Calculated properties

Q: What does r2SCAN give for GeNi₂Pt₂Si in P4mm, #99 (remark: metallic, and in good metals electrons carry most of the heat)?
A: The electronic thermal conductivity by Wiedemann Franz at 300 K is 69 W/(m K), the bulk over shear modulus is 3.37, the longitudinal sound speed is 4.83 km/s, the transverse sound speed is 2.23 km/s, the mean sound speed is 2.51 km/s, the Debye temperature is 317 K and the minimum lattice thermal conductivity is 0.93 W/(m K).

Q: What does r2SCAN give for D1a Ni₄W (T/K = 300) (remark: metallic, and in good metals electrons carry most of the heat; the lattice part leaves out scattering by electrons, so may be too high)?
A: The electronic thermal conductivity by Wiedemann Franz at 300 K is 28 W/(m K), the lattice thermal conductivity is 11 W/(m K), the isotopically pure lattice thermal conductivity is 12 W/(m K), the lattice thermal conductivity in 100 nm grains is 8.1 W/(m K), the lattice thermal diffusivity is 3.2 mm²/s, the isochoric heat capacity is 3.37 MJ/(m³ K) and the heat capacity weighted anharmonic linewidth percent of frequency is 0.66.

Q: What does r2SCAN give for Al₂BaZn₂ in I4/mmm, #139 (remark: metallic, and in good metals electrons carry most of the heat)?
A: The electronic thermal conductivity by Wiedemann Franz at 300 K (PBEsol) is 41 W/(m K), the bulk over shear modulus is 1.38, the longitudinal sound speed is 4.67 km/s, the transverse sound speed is 2.83 km/s, the mean sound speed is 3.13 km/s, the Debye temperature is 332 K and the minimum lattice thermal conductivity is 0.73 W/(m K).

Task: estimate the r2SCAN result for InMg₂Rh₄Ti in P4/mmm, #123 (remark: metallic, and in good metals electrons carry most of the heat).
Answer: electronic thermal conductivity by Wiedemann Franz at 300 K 110 W/(m K), bulk over shear modulus 1.99, longitudinal sound speed 5.66 km/s, transverse sound speed 3.11 km/s, mean sound speed 3.46 km/s, Debye temperature 418 K and minimum lattice thermal conductivity 1.1 W/(m K)

Q: What does r²SCAN+rVV10 give for Pt2Te3 in R-3m (remark: metallic, and in good metals electrons carry most of the heat)?
A: The electronic thermal conductivity by Wiedemann Franz at 300 K (r2SCAN) is 27 W/(m K), the bulk over shear modulus is 1.75, the longitudinal sound speed is 3.22 km/s, the transverse sound speed is 1.84 km/s, the mean sound speed is 2.04 km/s, the Debye temperature is 211 K and the minimum lattice thermal conductivity is 0.46 W/(m K).

Task: estimate the r2SCAN result for CuGe in P6₃/mmc, #194 (remark: metallic, and in good metals electrons carry most of the heat).
Answer: electronic thermal conductivity by Wiedemann Franz at 300 K 74 W/(m K), bulk over shear modulus 3.03, longitudinal sound speed 4.58 km/s, transverse sound speed 2.19 km/s, mean sound speed 2.46 km/s, Debye temperature 296 K and minimum lattice thermal conductivity 0.81 W/(m K)

Q: What does r2SCAN give for C₂CoFeLa in I4̄m2, #119 (remark: metallic, and in good metals electrons carry most of the heat)?
A: The electronic thermal conductivity by Wiedemann Franz at 300 K is 40 W/(m K), the bulk over shear modulus is 1.82, the longitudinal sound speed is 6.42 km/s, the transverse sound speed is 3.62 km/s, the mean sound speed is 4.02 km/s, the Debye temperature is 521 K and the minimum lattice thermal conductivity is 1.4 W/(m K).

Task: estimate the r2SCAN result for P₄Ru₆Zr in P6̄m2, #187 (remark: metallic, and in good metals electrons carry most of the heat).
Answer: electronic thermal conductivity by Wiedemann Franz at 300 K 12 W/(m K), bulk over shear modulus 2.47, longitudinal sound speed 6.68 km/s, transverse sound speed 3.43 km/s, mean sound speed 3.84 km/s, Debye temperature 478 K and minimum lattice thermal conductivity 1.3 W/(m K)

Task: estimate the r2SCAN result for Ti2Ni in I4/mmm (remark: metallic, and in good metals electrons carry most of the heat).
Answer: electronic thermal conductivity by Wiedemann Franz at 300 K 37 W/(m K), bulk over shear modulus 2.33, longitudinal sound speed 6.35 km/s, transverse sound speed 3.32 km/s, mean sound speed 3.71 km/s, Debye temperature 454 K and minimum lattice thermal conductivity 1.2 W/(m K)

Q: What does r2SCAN give for Cu₂Sc in I4/mmm, #139 (remark: metallic, and in good metals electrons carry most of the heat)?
A: The electronic thermal conductivity by Wiedemann Franz at 300 K is 58 W/(m K), the bulk over shear modulus is 2.40, the longitudinal sound speed is 5.22 km/s, the transverse sound speed is 2.70 km/s, the mean sound speed is 3.02 km/s, the Debye temperature is 366 K and the minimum lattice thermal conductivity is 0.98 W/(m K).

Q: What does r2SCAN give for MoSi in P4/nmm, #129 (remark: metallic, and in good metals electrons carry most of the heat)?
A: The electronic thermal conductivity by Wiedemann Franz at 300 K is 45 W/(m K), the bulk over shear modulus is 1.48, the longitudinal sound speed is 7.75 km/s, the transverse sound speed is 4.62 km/s, the mean sound speed is 5.12 km/s, the Debye temperature is 633 K and the minimum lattice thermal conductivity is 1.6 W/(m K).

Q: What does r2SCAN give for HfTaNbIr in F-43m (remark: metallic, and in good metals electrons carry most of the heat)?
A: The electronic thermal conductivity by Wiedemann Franz at 300 K is 31 W/(m K), the bulk over shear modulus is 2.67, the longitudinal sound speed is 4.54 km/s, the transverse sound speed is 2.27 km/s, the mean sound speed is 2.55 km/s, the Debye temperature is 294 K and the minimum lattice thermal conductivity is 0.76 W/(m K).